Computed values

Crystal; Space group; Functional; Remark; Result
ScPd4Zn5; P4/mmm; r2SCAN meta-GGA; elastically unstable; "elastic stiffness constant C11 135 GPa; elastic stiffness constant C12 145 GPa; elastic stiffness constant C13 118 GPa; elastic stiffness constant C33 170 GPa; elastic stiffness constant C44 74.5 GPa; elastic stiffness constant C66 86.3 GPa"
AuGe2; C2/c; r2SCAN meta-GGA; -; "elastic stiffness constant C44 25.4 GPa; elastic stiffness constant C55 35.8 GPa; elastic stiffness constant C66 7.7 GPa; elastic stiffness constant C15 -12.9 GPa; elastic stiffness constant C25 -27.8 GPa; elastic stiffness constant C35 -35.4 GPa"
Sr8Mg; I4/mmm; r2SCAN meta-GGA; -; "elastic stiffness constant C11 16.2 GPa; elastic stiffness constant C12 11.5 GPa; elastic stiffness constant C13 10.2 GPa; elastic stiffness constant C33 21.4 GPa; elastic stiffness constant C44 12.2 GPa; elastic stiffness constant C66 14.4 GPa"
C4H11ClSi; Pna21; r²SCAN+rVV10; -; "elastic stiffness constant C11 13.3 GPa; elastic stiffness constant C12 5.1 GPa; elastic stiffness constant C13 6.8 GPa; elastic stiffness constant C22 12.3 GPa; elastic stiffness constant C23 4.6 GPa; elastic stiffness constant C33 15.6 GPa"
Sr6Pd5O15; C2; r2SCAN meta-GGA; -; elastic stiffness constant C46 8.4 GPa
LiPbP3O9; P-1; r2SCAN meta-GGA; -; "elastic stiffness constant C45 2.9 GPa; elastic stiffness constant C46 -2.4 GPa; elastic stiffness constant C56 8.7 GPa"
FeCo3; P4/mmm; r2SCAN meta-GGA; -; "elastic stiffness constant C11 296 GPa; elastic stiffness constant C12 160 GPa; elastic stiffness constant C13 158 GPa; elastic stiffness constant C33 293 GPa; elastic stiffness constant C44 150 GPa; elastic stiffness constant C66 153 GPa"
Mn2VGa; Fm-3m; r2SCAN meta-GGA; -; "elastic stiffness constant C11 146 GPa; elastic stiffness constant C12 82.4 GPa; elastic stiffness constant C44 110 GPa"
orthorhombic Zr3N4; -; r2SCAN meta-GGA; -; "elastic stiffness constant C44 51.7 GPa; elastic stiffness constant C55 103 GPa; elastic stiffness constant C66 126 GPa"
SrPtCuAs2; P4/nmm; r2SCAN meta-GGA; -; "elastic stiffness constant C11 140 GPa; elastic stiffness constant C12 67.2 GPa; elastic stiffness constant C13 72.4 GPa; elastic stiffness constant C33 151 GPa; elastic stiffness constant C44 46.6 GPa; elastic stiffness constant C66 32.7 GPa"
AuGe2Te2; C2/c; r²SCAN+rVV10; -; elastic stiffness constant C46 4.1 GPa
Ba2MnZrS5; Cmc21; r²SCAN+rVV10; -; "elastic stiffness constant C44 22.9 GPa; elastic stiffness constant C55 34.4 GPa; elastic stiffness constant C66 32.7 GPa"
PtCu2; I41/amd; r2SCAN meta-GGA; -; "elastic stiffness constant C11 236 GPa; elastic stiffness constant C12 187 GPa; elastic stiffness constant C13 172 GPa; elastic stiffness constant C33 248 GPa; elastic stiffness constant C44 96.7 GPa; elastic stiffness constant C66 96.7 GPa"
MgPdF4; Cmmm; r2SCAN meta-GGA; -; "elastic stiffness constant C11 212 GPa; elastic stiffness constant C12 21.9 GPa; elastic stiffness constant C13 54.1 GPa; elastic stiffness constant C22 196 GPa; elastic stiffness constant C23 101 GPa; elastic stiffness constant C33 168 GPa"
MoGa12; Im-3m; r2SCAN meta-GGA; -; "elastic stiffness constant C11 157 GPa; elastic stiffness constant C12 48.3 GPa; elastic stiffness constant C44 61.0 GPa"
C8H12ClCu; P-1; r²SCAN+rVV10; -; "elastic stiffness constant C44 6.0 GPa; elastic stiffness constant C55 8.4 GPa; elastic stiffness constant C66 3.2 GPa; elastic stiffness constant C14 -1.1 GPa; elastic stiffness constant C15 3.0 GPa; elastic stiffness constant C16 -1.0 GPa"